Computed values

When lithium trihydrogen selenite (Li(H2SeO3)(HSeO3)) (Pc, no. 7) is calculated with B3LYP (remark: it relaxed far from the starting structure), the formation energy is -1.0 eV/atom. In the lab, it shows a formation enthalpy of -1371.7 kJ/mol (single crystal, 298.15 K, solution calorimetry).
We ran r2SCAN + spin-orbit coupling on KAg2NbBr8 (P-1, no. 2) and found that its valence spin splitting is 0.00 meV, its valence spin splitting coefficient α is 0.00 eV Å, its conduction spin splitting is 0.00 meV and its conduction spin splitting coefficient α is 0.00 eV Å.
We ran the study of a defect in HSE06 (with r2SCAN+rVV10's lattice and size correction) on H in an interstitial position in SiNCl (Pca21, no. 29) and found that its defect's acceptor level by HSE06, above the valence-band top is 3.78 eV, its defect's deepest level by HSE06, from the nearer band edge is 3.20 eV, its interstitial hydrogen's donor level below the conduction-band bottom, by HSE06 is 3.20 eV and its formation energy of interstitial H⁺ at the valence-band top, from H2 gas, by HSE06 is -1.24 eV.
When a (10-10) slab of Ti2ZnN (thickness of about 13 Å, with substitution of the outermost Ti by Hf) is calculated with optPBE-vdW, the computed band gap is 0.0 eV.
We ran r2SCAN+rVV10 on an orthorhombic BaCO3(001)/monoclinic GaTe(20-1) junction and found that its work of separation is 0.21 J/m², its shortest distance across is 3.23 Å and its interface dipole is -0.40 eV.
We ran r2SCAN shifted to the HSE06 gap on TlY2PuO8 (Cmmm, no. 65) and found that its onset of direct absorption at 1 per μm is 3.08 eV, its computed onset above band gap is 0.21 eV, its onset of direct absorption at 10 per μm is 3.31 eV, its direct absorption at 589 nm is 0.00 per μm and its efficiency of an ideal solar cell 0.5 μm thick by direct absorption is 3.7 %.
When the (010) surface plane of In2Ti2O7 (C2/m, no. 12) (terminated by In over 2 O) is calculated with DFT-r2SCAN, the filled surface states above valence top is 0.24 eV, the empty surface states below conduction bottom is 0.17 eV and the tensile surface stress averaged over directions is 0.5 N/m.
We ran r2SCAN+U on Rb2CoF5 (Pmmm, no. 47) and found that its electron density of states mass is 30 m_e, its effective density of conduction states at 300 K is 4.1e+21 per cm³, its distance to the next conduction band of its spin is 0.05 eV, its hole density of states mass is 28 m_e, its effective density of valence states at 300 K is 3.8e+21 per cm³ and its distance to the next valence band of its spin is 0.17 eV.
When the InGaN (25% In)/AlGaN (68.75% Al) heterojunction, strained to GaN (0001) is calculated with HSE06 + spin-orbit coupling (remark: this method failed a lab check: barrier for holes), the hole barrier from the first layer into the second is 0.671 eV.
When Ti3WN6 (Cmc21) is calculated with G₀W₀@r2SCAN (with r2SCAN's spin-orbit coupling added), the computed least direct gap by G0W0 with spin-orbit coupling is 1.90 eV and the computed excess of the least direct gap over the band gap by G0W0 with spin-orbit coupling is 0.26 eV.
When Sc3Zr2Cu3 (Immm, no. 71) is calculated with DFT-r2SCAN, the elastic constant (C11) is 145 GPa, the elastic constant (C12) is 63.2 GPa, the elastic constant (C13) is 74.7 GPa, the elastic constant (C22) is 146 GPa, the elastic constant (C23) is 60.9 GPa and the elastic constant (C33) is 148 GPa.
We ran DFT-r2SCAN on MgZrRhAl (F-43m) and found that its energy above hull is 53 meV/atom, its cohesive energy is 4.74 eV/atom and its density is 6.13 g/cm³.
We ran r2SCAN+rVV10 with HSE06 band edges on a S dopant on an O site in sodium dipotassium citrate (C6H5K2NaO7) (P-1, no. 2) (Wyckoff position 2i (0.41, 0.09, 0.2), chemical potentials set by the decomposition products) (remark: further charges may be stable) and found that its formation energy with Fermi level at valence band top (charge 0) is 1.08 eV.
We ran DFT-r2SCAN on La4Pd3Al (Pmm2, no. 25) (remark: metallic, and in good metals electrons carry most of the heat) and found that its bulk over shear modulus is 3.96, its longitudinal sound speed is 3.35 km/s, its transverse sound speed is 1.46 km/s, its mean sound speed is 1.65 km/s, its Debye temperature is 164 K and its minimum lattice thermal conductivity is 0.39 W/(m K).
We ran DFT (LDA) on the (11-20) surface plane of Zr4SnC2Sb (P-6m2, no. 187) (film 6.7 angstroms in thickness) and found that its density of states within about 0.2 eV of the Fermi level is 0.628 states/eV per atom.
We ran r2SCAN+rVV10 on Na2TbAcSe4 (P2/m, no. 10) and found that its formation energy is -2.0 eV/atom.
We ran DFT-r2SCAN on Ni7GeP2 (I4/mmm) and found that its permittivity at 633 nm (ε1) is -6.2 and its permittivity at 633 nm (ε2) is 17.
We ran r2SCAN+rVV10 on Al4Si2C5 (R-3m) and found that its net magnetic moment is 0.0 μB/atom.
When the B-B pair (B_N–B_N) in h-boron nitride (P63/mmc, no. 194) is calculated with DFT-r2SCAN, the transition level above valence band (+1/0) is 0.38 eV, the transition level above valence band (0/-1) is 3.27 eV and the transition level above valence band (-1/-2) is 4.41 eV.
When indium gallium zinc oxide (ZnInGaO4) (R3m, no. 160) is calculated with DFT-r2SCAN, the formation energy is -1.9 eV/atom.
When LiSrSbS3 (P21/c, no. 14) is calculated with DFT-r2SCAN, the elastic constant (C44) is 22.0 GPa, the elastic constant (C55) is 11.9 GPa, the elastic constant (C66) is 15.7 GPa, the elastic constant (C15) is 1.1 GPa, the elastic constant (C25) is 0.9 GPa and the elastic constant (C35) is 3.0 GPa.
We ran rev-vdW-DF2 on TlBi2As2 (R-3m, no. 166) and found that its formation energy is 0.1 eV/atom.
When Ca3Ni6Sb5 (Pmmn) is calculated with DFT-r2SCAN, the formation energy is -0.5 eV/atom.
When a zinc-blende BeTe(110)/tetragonal InGaP2(112) [zincblende (110)] junction is calculated with r2SCAN+rVV10, the work of separation is 1.52 J/m², the shortest distance across is 2.13 Å and the interface dipole is -0.01 eV.
When BaCu3Ga2 (C2/m) is calculated with DFT-r2SCAN, the electrons per atom (filled shells, Ba 5p) is 6.0, the band centre from the Fermi level (filled shells, Ba 5p) is -13.98 eV, the electrons per atom (filled shells, Cu 3d) is 9.7, the band centre from the Fermi level (filled shells, Cu 3d) is -3.29 eV, the electrons per atom (filled shells, Ga 4s) is 1.5 and the band centre from the Fermi level (filled shells, Ga 4s) is -6.32 eV.
We ran r2SCAN+rVV10 on a hexagonal Pd2Si(0001)/antifluorite K2Te(111) junction and found that its shortest distance across is 2.66 Å and its interface dipole is 2.67 eV.
When MgCd2O3 (P-3m1, no. 164) (temp. 300 K) is calculated with DFT-r2SCAN, the frequency below which heat is carried in 100 nm grains (50%) is 99 cm-1 and the frequency below which heat is carried in 100 nm grains (90%) is 296 cm-1.
We ran DFT-r2SCAN on ZrAgAl2 (P4/mmm) and found that its states at the Fermi level per eV per atom of its element (Zr 4d) is 0.83, its states at the Fermi level per eV per atom of its element (Ag 4d) is 0.071 and its states at the Fermi level per eV per atom of its element (Al 3p) is 0.18.
When LaCuF5 (C2/c, no. 15) is calculated with r2SCAN+U, the electrons per atom (filled shells, La 5d) is 0.9, the band centre from the valence band top (filled shells, La 5d) is -3.26 eV, the electrons per atom (filled shells, La 4f) is 0.2, the band centre from the valence band top (filled shells, La 4f) is -2.58 eV, the electrons per atom (filled shells, Cu 3d) is 9.1 and the band centre from the valence band top (filled shells, Cu 3d) is -2.69 eV.
When ZnV3O8 (P21/m, no. 11) is calculated with DFT-HSE06, the sizes of the largest moments within atomic spheres (V) is 0.68 μB.
When Zr2TiN2 (C2/m) is calculated with DFT-r2SCAN, the logarithmic mean energy of the phonons that couple in r2SCAN is 30.7 meV, the London penetration depth without defects in r2SCAN is 69 nm, the coherence length without defects in r2SCAN is 3310 nm and the product of λ and the phonons' mean square energy in r2SCAN is 536 meV².
We ran r2SCAN+SOC on Si5C (P3m1, no. 156) (at the lattice parameters of Ge5C) and found that its density of states within about 0.2 eV of the Fermi level is 0.050 states/eV per atom.